{"formula": "FeNdSi₂", "sg": "Cmcm, no. 63", "xc": "r2SCAN", "stiffness matrix element C44 [GPa]": 78.7, "stiffness matrix element C55 [GPa]": 84.2, "stiffness matrix element C66 [GPa]": 80.8}
{"formula": "C₄H₄N₄O₂Zn", "sg": "P2₁/c, no. 14", "xc": "HSE06", "calculated energy gap [eV]": 6.61}
{"formula": "GePtV₆", "sg": "Pm3̄, no. 200", "xc": "r2SCAN", "V 3d partial density of states at the Fermi level per eV per V atom": 1.24, "Pt 5d partial density of states at the Fermi level per eV per Pt atom": 0.38, "Ge 4s partial density of states at the Fermi level per eV per Ge atom": 0.024, "Ge 4p partial density of states at the Fermi level per eV per Ge atom": 0.21}
{"formula": "C₁₂H₁₁Fe₂NO₈S₂", "sg": "P1̄, no. 2", "xc": "r2SCAN+rVV10", "energy above hull (E_hull) [meV per atom]": 276, "energy of cohesion [eV atom⁻¹]": 4.95, "mass per unit volume [g/cm³]": 1.89}
{"formula": "GeP₃", "sg": "R3̄m, no. 166", "xc": "r2SCAN", "shear modulus G [GPa]": 37.9, "E-modulus [GPa]": 91.8, "Poisson's ratio": 0.21, "mass per unit volume [g/cm³]": 3.78, "bulk modulus under hydrostatic loading [GPa]": 42.4, "A^U": 2.1}
{"formula": "B₆Cr₂Sr", "sg": "Immm, no. 71", "xc": "r2SCAN + spin-orbit coupling", "orbital moment μ_L of Cr for spins parallel to the c axis [μB]": -0.008}
{"formula": "Nd2CuO4", "sg": "I4/mmm", "xc": "r2SCAN-L", "magnetization M [μ_B/atom]": 0.83}
{"formula": "OS₃Sn₄", "sg": "Pmn2₁, no. 31", "xc": "r2SCAN+rVV10", "bulk modulus [GPa]": 25}
{"formula": "HfN₂Zn", "sg": "P3m1, no. 156", "xc": "strained cells' stresses (r2SCAN)", "AMSET input longitudinal modulus [GPa]": 325}
{"formula": "AuI₃La₄O₄", "sg": "Amm2, no. 38", "xc": "r2SCAN+rVV10", "La–O nearest-neighbor distance [Å]": 2.37, "La–Au nearest-neighbor distance [Å]": 3.34, "La–I nearest-neighbor distance [Å]": 3.44}
{"formula": "Hf2AuB2", "sg": "Cmmm", "xc": "r2SCAN", "highest pure quadrupole resonance frequency of hafnium [MHz]": 100}
{"formula": "CsPuVS4", "sg": "P21/m", "xc": "HSE06", "calculated energy gap [eV]": 1.41}